First-principles data

## Al<sub>3</sub>Ni<sub>2</sub>PdHf<sub>3</sub> in P-62m
PET-OMat-S (machine-learned potential) results
unit cell volume (Z = 1): 147.1 Å³

## Sn<sub>2</sub>Au<sub>3</sub>Pd<sub>3</sub> in Pmm2
r2SCAN results
unit cell volume: 139.3 Å³
number of formula units Z: 1

## Cd<sub>3</sub>STe<sub>2</sub> in P-3m1
PBEsol results
unit cell volume (Z = 1): 146.6 Å³

## NiCoGeSi<sub>3</sub> in R3m
r2SCAN results
unit cell volume (hexagonal axes, 18 atoms): 236.8 Å³

## Ti<sub>2</sub>CSn MAX phase
PET-OMat-S (machine-learned potential) results
unit cell volume: 120.5 Å³
number of atoms in the cell: 8

## In<sub>2</sub>AlCo<sub>4</sub>Ge in Pmmm
CHGNet 0.3.0 (machine-learned potential) results
unit cell volume: 108.5 Å³
number of formula units Z: 1
volume per atom: 13.56 Å³

## YOI (yttrium oxide iodide) in P4/nmm
PBE+D3(BJ) results
unit cell volume: 139.4 Å³
number of atoms in the cell: 6

## chalcopyrite zinc tin nitride
LDA results
unit cell volume (16 atoms): 211.4 Å³
volume per atom: 13.21 Å³

## Zn<sub>4</sub>HgTe<sub>4</sub>S in I-4
r2SCAN results
unit cell volume: 552.8 Å³
number of formula units Z: 2
volume per atom: 27.64 Å³

## AlNaK<sub>2</sub>As<sub>2</sub> in Ibam
MACE-MPA-0 (machine-learned potential) results
unit cell volume: 656.8 Å³
number of atoms in the cell: 24

## Ag2MgC2O6 in R-3
MACE-MPA-0 (machine-learned potential) results
unit cell volume (hexagonal axes): 385.9 Å³
number of formula units Z: 3
volume per atom: 11.69 Å³

## CH7P7Se4 in Pc
r²SCAN+D3(BJ) results
unit cell volume: 703.7 Å³
number of formula units Z: 2

## IrY<sub>3</sub>O<sub>6</sub> in R-3
r2SCAN results
unit cell volume (hexagonal axes): 809.4 Å³
number of formula units Z: 6

## CoPtPd2Si4 in Pm
PBEsol results
unit cell volume (8 atoms): 110.5 Å³

## HfY<sub>2</sub>SiO<sub>7</sub> in Cm
LDA results
unit cell volume: 307.7 Å³
number of formula units Z: 2

## Sc<sub>2</sub>BC<sub>2</sub> in I4/mmm
r2SCAN results
unit cell volume: 118.4 Å³
number of atoms in the cell: 10
volume per atom: 11.84 Å³

## SnCs<sub>2</sub>P<sub>2</sub>Se<sub>6</sub> in P2<sub>1</sub>/c
RPBE results
remark: it relaxed far from the starting structure
unit cell volume (Z = 4): 1811 Å³
volume per atom: 41.15 Å³

## Ni<sub>2</sub>ScSi<sub>3</sub> in I4/mmm
PBEsol results
unit cell volume (24 atoms): 332.9 Å³

## SiCl<sub>3</sub> in R-3
HSE06+D3 results
unit cell volume (hexagonal axes): 758.2 Å³
number of atoms in the cell: 24

## Sn<sub>2</sub>CuMnS<sub>6</sub> in Pm
rev-vdW-DF2 results
unit cell volume: 227.6 Å³
number of formula units Z: 1

## NiAs-type magnesium monoxide
r²SCAN+U results
unit cell volume: 37.68 Å³
number of atoms in the cell: 4

## FeCoKSe2 in I-4m2
r2SCAN results
unit cell volume: 209.3 Å³
number of atoms in the cell: 10
volume per atom: 20.93 Å³

## FeZrSi<sub>2</sub> in Immm
PBE results
unit cell volume: 685.4 Å³
number of atoms in the cell: 48

## Al<sub>2</sub>NaRbSi<sub>2</sub> in Pmma
r2SCAN results
unit cell volume: 302.2 Å³
number of formula units Z: 2